| formula | space group | system | theory | remark | result |
|---|---|---|---|---|---|
| Ga4Se3S5 | P1 | -2.4% biaxial strain in the (001) plane | r²SCAN | - | energy relative to the unstrained structure 4.818 meV atom⁻¹; avg. in-plane stress (+ = tension) -1.337 GPa |
| MgCd2Hg3Te6 | #156 | - | LDA | doubtful: it includes the strain energy of another functional's geometry | ΔE_f -0.3 eV atom⁻¹ |
| Sr4Au | #221 | - | r²SCAN | - | ΔE_f -0.4 eV atom⁻¹ |
| Ta2VGa2 | #127 | - | r²SCAN | - | worst-axis resistivity scaling figure of merit ρ_0 × λ 22.8 ×10⁻¹⁶ Ω m² |
| Ti6Co2Zn | #71 | - | r²SCAN | - | shortest Ti–Co distance 2.30 Å; shortest Ti–Zn distance 2.64 Å |
| NbMoRuCo | #216 | -1.2% uniaxial strain parallel to [111] | r²SCAN | doubtful | volume per atom 15 A^3/atom |
| MnPt | #123 | dilute V solute | r²SCAN | it replaces Mn | dissolution enthalpy under solute-saturated conditions 0.15 eV; volume change ΔV 0.0 Å³ per solute atom; impurity moment μ_imp 2.2 Bohr magnetons |
| natrochalcite-type RbCu2H3Se2O10 | - | - | r2SCAN+U | - | Cu quadrupolar coupling magnitude 108 MHz; maximum copper nuclear quadrupole resonance (NQR) frequency 54.8 MHz; zz component of the Se electric-field-gradient tensor in its principal axis system -5.17 ×10²¹ V/m²; selenium electric field gradient (EFG) asymmetry parameter 0.83 |
| Pt2Te | #194 | - | r²SCAN | - | unit-cell parameter a 3.909 Å; lattice parameter c 8.869 Å; crystal density 14.65 g cm⁻³; mean NN distance 2.693 Å; shortest center-to-vertex distance in the Pt coordination polyhedron 2.693 Å; longest Pt–X distance (X = first-shell neighbor) 2.939 Å |
| amorphous Sb0.2Te0.66Se0.14 | - | - | r2SCAN+rVV10 | a learned potential made the glass | phonon heat capacity C_v(100 K) in the harmonic approximation 0.176 kJ/(kg K); phonon heat capacity C_v(150 K) in the harmonic approximation 0.192 kJ/(kg K); phonon heat capacity C_v(200 K) in the harmonic approximation 0.199 kJ/(kg K); phonon heat capacity C_v(250 K) in the harmonic approximation 0.202 kJ/(kg K); phonon heat capacity C_v(300 K) in the harmonic approximation 0.204 kJ/(kg K); phonon heat capacity C_v(400 K) in the harmonic approximation 0.206 kJ/(kg K) |
| Na2S4O6·2H2O | C2 | - | r²SCAN | - | shear elastic modulus 10 GPa; Young's modulus (Y) 25 GPa |
| Y5Ga2Bi2 | Cmce | - | r2SCAN+rVV10 | - | worst-axis resistivity scaling figure of merit ρ_0 × λ 238 ×10⁻¹⁶ Ω m²; spin polarisation of the current 83 % |